## GeI6V2 in C2/m
r2SCAN+U+rVV10 results
Ge-site V_zz: 0.75 ×10²¹ V/m²
EFG asymmetry parameter η at the Ge site: 0.16
magnitude of C_Q(Ge): 3.53 MHz
highest Ge NQR frequency: 0.588 MHz
V-site V_zz: 0.31 ×10²¹ V/m²
EFG asymmetry parameter η at the V site: 0.02

## half-Heusler VFeSb(110)/orthorhombic LiB3O5(100) interface
r2SCAN+rVV10 results
interface separation energy: 0.95 J m⁻²
shortest distance across the interface: 1.96 Å
interfacial dipole energy: 1.25 eV

## Mg2GaPN4 in Pmn21, Ga on N's site, site 4b at 0.22 0.81 0.09, in the growth that favours it most
r2SCAN with HSE06 band edges results
remark: further charges may be stable
formation energy at the VBM for charge state +2: 1.53 eV
formation energy at the VBM for charge state +1: 2.99 eV
formation energy at the VBM for charge state 0: 5.32 eV
formation energy at the VBM for charge state -1: 8.26 eV
formation energy at the VBM for charge state -2: 12.22 eV

## Ti6Ni16Si7 in Fm-3m
r²SCAN results
unscreened intraband plasma energy: 1.95 eV
lowest plasmon energy ħω_pl: 19.81 eV
fraction of incident sunlight absorbed by an opaque specimen: 41 %
T_lum (film thickness 10 nm): 21 %
⟨ε_2^inter⟩ (800–2500 nm): 45

## MoNiO9P2 in Pnma
r2SCAN+U results
enthalpy of formation: -2.06 eV atom⁻¹

## SbSeI in Pnma, on the r2SCAN+rVV10 structure
QSGW with the vertex results
theoretical energy band gap: 2.22 eV
experiment: band gap 1.66 eV (indirect)

## BaGaS4Y in P21/m
r2SCAN+rVV10 shifted to the HSE06 gap results
n_∞: 2.32
electronic contribution to the dielectric constant: 5.39
refractive index at 589 nm: 2.43
birefringence Δn at long wavelengths: 0.079
589 nm birefringence: 0.080
Abbe number: 17

## Cu2S2Sr in I41/amd
r²SCAN results
minimum copper–sulfur bond distance d_min: 2.14 Å
minimum strontium–sulfur bond distance d_min: 2.98 Å